Computed values

Calculations on Y3AsS2 in Immm with r2SCAN yield a visible light transmittance of a 10 nm film of 86 %, a hyperbolic bandwidth of 0.00 eV and a mean ε2 over 800–2500 nm (interband only, no Drude term) of 2.3.
Calculations on the lithium hydrogen selenite (010) surface in P2_12_12_1 (outermost layer O, subsurface O and LiH) with r2SCAN yield a displacement of surface oxygen atoms away from the middle of the slab of -1.28 Å.
Calculations on Al2W3Ni in C2 (at a pressure of 8 GPa) with SevenNet-l3i5 (machine-learned potential) yield a V/N of 15 Å³/atom.
With r²SCAN+rVV10, we obtain for HgCd4S5 in I-4 a net spin moment of 0.0 μB per atom.